Simulation summary

Nb3OsN (Im-3)
functional: r²SCAN
volume of the conventional unit cell: 593.2 Å³
number of atoms in the cell: 40